Calculated properties

crystal	space group	system	theory	remark	result
tetragonal ScNi2Pd	P4/mmm	-	r²SCAN	-	average atomic basin volume of scandium from Bader analysis 9.5 Å³; average atomic basin volume of nickel from Bader analysis 13.5 Å³; average atomic basin volume of palladium from Bader analysis 17.6 Å³
hexagonal Dy3CuSnSe7	P63	-	r²SCAN	-	average on-site force constant of Dy 94 N/m; average on-site force constant of Cu 93 N/m; average on-site force constant of Sn 204 N/m; average on-site force constant of Se 111 N/m
HgSc2Se2Te2	C2	+3% biaxial strain in the (001) plane, other dimensions held	r²SCAN	-	frequency of the lowest Γ-point optical mode (negative values denote imaginary frequencies) 19.34 cm^-1; average high-frequency dielectric constant 6.772; n∞ (orientational average) 2.602
La2O2(CN2)	P63/mmc	-	r²SCAN	-	electron effective mass 2.00 mₑ
cubic Li2Ca	Fd-3m	(110) face, outermost layer half a plane of Li, subsurface LiCa	r²SCAN	-	outward relaxation of surface Li atoms relative to the slab center -0.06 Å
monoclinic Na2MgSiO4	Pc	-	derived from HSE06, and from the study of self-trapping (r2SCAN, with the carrier's self-interaction removed), with any spin-orbit correction	-	calculated separation of the self-trapped hole level from the CBM (any SOC correction included in the gap) 3.44 eV
post-titanite CaGe2O5	-	-	r2SCAN shifted to the HSE06 gap	-	refractive index na at 589 nm 1.83; refractive index at 589 nm for light polarized along b 1.91; refractive index n in the crystallographic c direction at λ = 589 nm 1.90
rhombohedral TiWS3Se	R3m	-	rVV10	-	near-Fermi-level density of states (DOS, window half-width ≈ 0.2 eV) 0.427 states/eV per atom; arithmetic mean of the Voigt and Reuss shear moduli 28.22 GPa; VRH Young's modulus 71.73 GPa; C11 172.2 GPa; C12 52.08 GPa; C13 14.65 GPa
Ba2OTe	P4/nmm	holes	r2SCAN + spin-orbit coupling	-	absolute Seebeck coefficient S(T = 900 K) at doping level N = 1e+18 cm⁻³ 732 μV/K; absolute Seebeck coefficient S(T = 900 K) at doping level N = 1e+19 cm⁻³ 534 μV/K; absolute Seebeck coefficient S(T = 900 K) at doping level N = 1e+20 cm⁻³ 338 μV/K; absolute Seebeck coefficient S(T = 900 K) at doping level N = 1e+21 cm⁻³ 158 μV/K
NaAg3HfS4	P-42m	-	HSE	-	total energy with respect to the P-43m-ordered phase 139.2 meV per atom
Y6Te5Se	C2/m	-	r2SCAN+rVV10	-	hyperbolic window width 0.00 eV; average interband contribution to Im(ε) in the 800–2500 nm range 39
hexagonal ScZr3	P63/mmc	-	r²SCAN	metallic, and in good metals electrons carry most of the heat	B/G ratio 1.83; longitudinal sound velocity vL 5.12 km/s; speed of sound (transverse waves) 2.88 km/s; average sound speed v_avg 3.21 km/s; Debye temperature θD 333 K; κ_min 0.74 W/m·K